DFT results

r2SCAN+U predicts that Gd3FeO6 (Cmc21) has a paramagnetic Curie temperature θ_p of -52 K.

r2SCAN predicts that Ni3CoSe4 (P-43m) has a magnetic moment of 0.19 μB per atom.

MN15 predicts that a Cu atom occupying a Sc lattice site (site 2 of 3) in B-type Sc2O3 (1 in every 12 substituted) (remark: doubtful) has a theoretical largest eigenvalue gap in the neighborhood of the Fermi level of 4.300 eV. Experimentally, undoped Sc2O3 (bixbyite, Ia-3) has a band gap of 6.3 eV.

r2SCAN predicts that a neutral vacancy on the Ta sublattice in Ta5Ge3 (I4/mcm) (4b lattice site, (x, y, z) = (0, 0.5, 0.25), Ta-rich chemical potential limit) has a formation energy of the unrelaxed defect of 2.74 eV and a ΔM_net of 0.0 Bohr magnetons.

r2SCAN+rVV10 gives Ag2Pb2US6 (C2/m) a number of electrons in occupied 4d states per Ag atom of 9.8, a DOS-weighted average of E − E_VBM over occupied Ag 4d states of -3.58 eV, a number of electrons in occupied 6s states per Pb atom of 1.9, a DOS-weighted average of E − E_VBM over occupied Pb 6s states of -6.78 eV, a number of electrons in occupied 6p states per Pb atom of 1.5 and a number of electrons in occupied 6d states per U atom of 2.9.

r2SCAN+rVV10 with HSE06 band edges gives monoclinic SrGa4O7(110) covered by monoclinic Hf2Te(001) (remark: this method failed a lab check: a barrier's change between two metals on one substrate) an electron Schottky barrier of 0.452 eV and a hole Schottky barrier of 3.92 eV.

r2SCAN+rVV10 predicts that alpha-YSF has a magnetic moment of 0.00 μB per atom.

PBEsol gives BeZnS2 (Cm) a mean atomic volume of 16.7 Å³ per atom.

r2SCAN predicts that Mn3Rh4Sb (I4/mmm) has a d ln M/d ln V of 0.19 and a B of 184 GPa.

r2SCAN gives PrBi2O4I (P4/mmm) (300 K) a median phonon MFP for thermal transport of 17 nm, a median velocity of the phonons responsible for heat conduction of 1.9 km s⁻¹ and a median heat-carrier lifetime of 11 ps.

revPBE gives Tl2SeO4 (Pnma) (remark: it relaxed far from the starting structure) a theoretical minimum direct band gap of 3.84 eV.

rVV10 gives Sn3S5Te (P3m1) an elastic modulus C33 of 33.32 GPa, an elastic modulus C44 of 8.39 GPa and a Poisson's ratio (Hill) of 0.303.

r2SCAN with HSE06 band edges predicts that interstitial F in KBi4F13 (I-4) (in the growth that favours it most) has a formation energy at the VBM for charge state 0 of 0.64 eV and a formation energy at the VBM for charge state -1 of 2.80 eV.

r2SCAN+U predicts that NaCaMgFeSi4O12 (C2) has a Si–O nearest-neighbor distance of 1.59 angstrom, a Fe–O nearest-neighbor distance of 1.96 angstrom, a Mg–O nearest-neighbor distance of 2.03 angstrom, a Ca–O nearest-neighbor distance of 2.34 angstrom and a Na–O nearest-neighbor distance of 2.38 angstrom.

PBEsol gives Co2NiSi2 (P3m1) a mean atomic volume of 12.3 Å³ per atom.

r2SCAN predicts that Al4BAs5 (R3m) has a theoretical lowest direct bandgap of 0.642 eV.

r2SCAN+rVV10 gives C8H15AlN4O8P2 (P-1) a mean Bader charge on aluminum atoms of 2.59 e, a mean Bader charge on carbon atoms of 0.48 e, a mean Bader charge on phosphorus atoms of 3.89 e, a mean Bader charge on oxygen atoms of -1.59 e, a mean Bader charge on nitrogen atoms of -1.37 e and a mean Bader charge on hydrogen atoms of 0.27 e.

r2SCAN predicts that Sc2Zn3Ga4 (Cmce) has a mean atomic volume of 16.7 Å³ per atom.

r2SCAN+rVV10 gives Bi2Ge3Se6 (R3m) (300 K) (remark: metallic, and in good metals electrons carry most of the heat; the lattice part leaves out scattering by electrons, so may be too high) a κ_L,a of 2.2 W/(m K) and a κ_ph ∥ b of 2.2 W/(m K).

PBEsol predicts that K2Mg2AsBi (P4mm) has an E_f of -0.57 eV/atom.

r2SCAN+rVV10 predicts that Sr4AsCl5 (C2/m) has a ⟨V_Bader⟩(Sr) of 19.8 Å^3, a ⟨V_Bader⟩(As) of 44.9 Å^3 and a ⟨V_Bader⟩(Cl) of 34.3 Å^3.

PBE0 gives the N–N complex (N_{O}–N_{O}) in m-ZrO2 (remark: N_O–N_O(+6) may not be converged) a trap level E_t − E_v (6+/4+) of 1.02 eV.

r2SCAN predicts that LiCuZn6 (Pmm2) has an imaginary part of the interband dielectric function at 0.5 eV of 118, an imaginary part of the interband dielectric function at 0.75 eV of 38, an imaginary part of the interband dielectric function at 1 eV of 16, an imaginary part of the interband dielectric function at 1.25 eV of 8.7, an imaginary part of the interband dielectric function at 1.5 eV of 7.4 and an imaginary part of the interband dielectric function at 2 eV of 23.

HSE06 predicts that a randomly mixed alloy of In0.667Sc5.333WO12 (R-3) has a bandgap calculated with spin–orbit coupling (SOC) of 4.57 eV, a theoretical minimum direct band gap of 4.83 eV and a theoretical bandgap bowing coefficient b of 0.20 eV.